DFT results

Calculations on Li4GdTcO6 [C2, #5] with r²SCAN yield a distance to the next valence band of its spin of 0.01 eV.